Computed values

When GaPdY in Pnma is calculated with r2SCAN, the average Y Bader charge is 1.70 e, the average Pd Bader charge is -1.39 e and the average Ga Bader charge is -0.31 e.
We ran r2SCAN on Al7Mg3Rh2 in C2/c and found that its average Mg Bader charge is 1.56 e, its average Rh Bader charge is -4.36 e and its average Al Bader charge is 0.58 e.